## Lu2Ge2O7 (space group P41212), at 600 K
r²SCAN results
frequency at which the normalised accumulated lattice thermal conductivity for 100 nm crystallites reaches 50%: 57 1/cm
frequency at which the normalised accumulated lattice thermal conductivity for 100 nm crystallites reaches 90%: 119 1/cm

## inverse spinel NiMn2O4 (space group Imma), at a temperature of 300 K
r²SCAN+U results
frequency at which the normalised accumulated lattice thermal conductivity for 100 nm crystallites reaches 50%: 104 1/cm
frequency at which the normalised accumulated lattice thermal conductivity for 100 nm crystallites reaches 90%: 307 1/cm

## La3MnAlS7 (space group P6_3), at a temperature of 300 K
r²SCAN results
frequency at which the normalised accumulated lattice thermal conductivity for 100 nm crystallites reaches 50%: 42 1/cm
frequency at which the normalised accumulated lattice thermal conductivity for 100 nm crystallites reaches 90%: 133 1/cm

## Sr6HfO8 (space group Fm-3m), at 600 K
r²SCAN results
frequency at which the normalised accumulated lattice thermal conductivity for 100 nm crystallites reaches 50%: 67 1/cm
frequency at which the normalised accumulated lattice thermal conductivity for 100 nm crystallites reaches 90%: 202 1/cm

## RbInP2O7 (space group P21/c), at 300 K
r²SCAN results
frequency at which the normalised accumulated lattice thermal conductivity for 100 nm crystallites reaches 50%: 55 1/cm

## BaFe2(PO4)2 (space group P1), at a temperature of 600 K
r²SCAN+U results
frequency at which the normalised accumulated lattice thermal conductivity for 100 nm crystallites reaches 50%: 80 1/cm
frequency at which the normalised accumulated lattice thermal conductivity for 100 nm crystallites reaches 90%: 523 1/cm

## BeGeAsP (space group Cc), at 300 K
r²SCAN results
frequency at which the normalised accumulated lattice thermal conductivity for 100 nm crystallites reaches 50%: 94 1/cm
frequency at which the normalised accumulated lattice thermal conductivity for 100 nm crystallites reaches 90%: 203 1/cm

## LaWN3 (space group R3c), at 300 K
r²SCAN results
frequency at which the normalised accumulated lattice thermal conductivity for 100 nm crystallites reaches 50%: 107 1/cm
frequency at which the normalised accumulated lattice thermal conductivity for 100 nm crystallites reaches 90%: 373 1/cm

## GdOF (space group R-3m), at 600 K
r²SCAN results
frequency at which the normalised accumulated lattice thermal conductivity for 100 nm crystallites reaches 50%: 85 1/cm
frequency at which the normalised accumulated lattice thermal conductivity for 100 nm crystallites reaches 90%: 250 1/cm

## MgFeGe2O6 (space group C2/c), at a temperature of 600 K
r²SCAN+U results
frequency at which the normalised accumulated lattice thermal conductivity for 100 nm crystallites reaches 50%: 84 1/cm
frequency at which the normalised accumulated lattice thermal conductivity for 100 nm crystallites reaches 90%: 239 1/cm

## ordered AgGa0.5Al0.5Se2 (space group I-4), at a temperature of 300 K
r²SCAN+rVV10 results
frequency at which the normalised accumulated lattice thermal conductivity for 100 nm crystallites reaches 50%: 39 1/cm
frequency at which the normalised accumulated lattice thermal conductivity for 100 nm crystallites reaches 90%: 135 1/cm

## BiP3O9 (space group P2_1/c), at a temperature of 600 K
r²SCAN results
frequency at which the normalised accumulated lattice thermal conductivity for 100 nm crystallites reaches 50%: 50 1/cm

## RbNdTe4 (space group P4/nbm), at a temperature of 300 K
r²SCAN+rVV10 results
frequency at which the normalised accumulated lattice thermal conductivity for 100 nm crystallites reaches 50%: 38 1/cm
frequency at which the normalised accumulated lattice thermal conductivity for 100 nm crystallites reaches 90%: 79 1/cm

## SnS2 (space group R-3m), at a temperature of 600 K
r²SCAN+rVV10 results
frequency at which the normalised accumulated lattice thermal conductivity for 100 nm crystallites reaches 50%: 76 1/cm
frequency at which the normalised accumulated lattice thermal conductivity for 100 nm crystallites reaches 90%: 157 1/cm

## MoOF3 (space group Cm), at 300 K
r²SCAN+U+rVV10 results
frequency at which the normalised accumulated lattice thermal conductivity for 100 nm crystallites reaches 50%: 89 1/cm
frequency at which the normalised accumulated lattice thermal conductivity for 100 nm crystallites reaches 90%: 241 1/cm

## Cs2SnAs2O6 (space group P-3m1), at a temperature of 600 K
r²SCAN results
frequency at which the normalised accumulated lattice thermal conductivity for 100 nm crystallites reaches 50%: 103 1/cm
frequency at which the normalised accumulated lattice thermal conductivity for 100 nm crystallites reaches 90%: 415 1/cm

## BaCoNb2O8 (space group P-1), at a temperature of 300 K
r²SCAN+U results
frequency at which the normalised accumulated lattice thermal conductivity for 100 nm crystallites reaches 50%: 69 1/cm
frequency at which the normalised accumulated lattice thermal conductivity for 100 nm crystallites reaches 90%: 541 1/cm

## Pd2P2O7 (space group C2/c), at a temperature of 300 K
r²SCAN results
frequency at which the normalised accumulated lattice thermal conductivity for 100 nm crystallites reaches 50%: 63 1/cm
frequency at which the normalised accumulated lattice thermal conductivity for 100 nm crystallites reaches 90%: 183 1/cm

## MgCdTe2 (space group Pm), at 300 K
r²SCAN+rVV10 results
frequency at which the normalised accumulated lattice thermal conductivity for 100 nm crystallites reaches 50%: 29 1/cm
frequency at which the normalised accumulated lattice thermal conductivity for 100 nm crystallites reaches 90%: 69 1/cm

## huntite-type NdFe3(BO3)4, at a temperature of 600 K
r²SCAN+U results
frequency at which the normalised accumulated lattice thermal conductivity for 100 nm crystallites reaches 50%: 108 1/cm
frequency at which the normalised accumulated lattice thermal conductivity for 100 nm crystallites reaches 90%: 301 1/cm

## MnPt3O6 (space group Cmmm), at a temperature of 300 K
r²SCAN+U results
frequency at which the normalised accumulated lattice thermal conductivity for 100 nm crystallites reaches 50%: 108 1/cm
frequency at which the normalised accumulated lattice thermal conductivity for 100 nm crystallites reaches 90%: 239 1/cm

## AgZnTe2 (space group I-42d), at 300 K
r²SCAN+rVV10 results
frequency at which the normalised accumulated lattice thermal conductivity for 100 nm crystallites reaches 50%: 29 1/cm
frequency at which the normalised accumulated lattice thermal conductivity for 100 nm crystallites reaches 90%: 86 1/cm

## V2O3F (space group Amm2), at a temperature of 600 K
r²SCAN+U results
frequency at which the normalised accumulated lattice thermal conductivity for 100 nm crystallites reaches 50%: 150 1/cm
frequency at which the normalised accumulated lattice thermal conductivity for 100 nm crystallites reaches 90%: 348 1/cm

## Al2TeS2 (space group I4_1md), at a temperature of 600 K
r²SCAN+rVV10 results
frequency at which the normalised accumulated lattice thermal conductivity for 100 nm crystallites reaches 50%: 52 1/cm
frequency at which the normalised accumulated lattice thermal conductivity for 100 nm crystallites reaches 90%: 196 1/cm

## normal spinel Mg2TiO4 (space group Fd-3m), at a temperature of 300 K
r²SCAN results
frequency at which the normalised accumulated lattice thermal conductivity for 100 nm crystallites reaches 50%: 160 1/cm
frequency at which the normalised accumulated lattice thermal conductivity for 100 nm crystallites reaches 90%: 337 1/cm

## KGaPH (space group P3m1), at a temperature of 300 K
r²SCAN results
frequency at which the normalised accumulated lattice thermal conductivity for 100 nm crystallites reaches 50%: 78 1/cm
frequency at which the normalised accumulated lattice thermal conductivity for 100 nm crystallites reaches 90%: 139 1/cm

## Ba2Nb2O7 (space group Cmc2_1), at a temperature of 600 K
r²SCAN results
frequency at which the normalised accumulated lattice thermal conductivity for 100 nm crystallites reaches 50%: 95 1/cm
frequency at which the normalised accumulated lattice thermal conductivity for 100 nm crystallites reaches 90%: 384 1/cm

## ordered Ba0.5Ca0.5As (space group P-6m2), at a temperature of 600 K
r²SCAN+rVV10 results
frequency at which the normalised accumulated lattice thermal conductivity for 100 nm crystallites reaches 50%: 59 1/cm
frequency at which the normalised accumulated lattice thermal conductivity for 100 nm crystallites reaches 90%: 98 1/cm

## Sr3AlP3 (space group Cmce), at a temperature of 600 K
r²SCAN+rVV10 results
frequency at which the normalised accumulated lattice thermal conductivity for 100 nm crystallites reaches 50%: 46 1/cm
frequency at which the normalised accumulated lattice thermal conductivity for 100 nm crystallites reaches 90%: 113 1/cm

## Heusler Ru2TiSi, at a temperature of 600 K
r²SCAN results
frequency at which the normalised accumulated lattice thermal conductivity for 100 nm crystallites reaches 50%: 176 1/cm
frequency at which the normalised accumulated lattice thermal conductivity for 100 nm crystallites reaches 90%: 281 1/cm

## MgRuSbO6 (space group P4_2nm), at a temperature of 300 K
r²SCAN results
frequency at which the normalised accumulated lattice thermal conductivity for 100 nm crystallites reaches 50%: 111 1/cm
frequency at which the normalised accumulated lattice thermal conductivity for 100 nm crystallites reaches 90%: 252 1/cm

## Co2O(PO4) (space group C2/c), at 600 K
r²SCAN+U results
frequency at which the normalised accumulated lattice thermal conductivity for 100 nm crystallites reaches 50%: 100 1/cm
frequency at which the normalised accumulated lattice thermal conductivity for 100 nm crystallites reaches 90%: 315 1/cm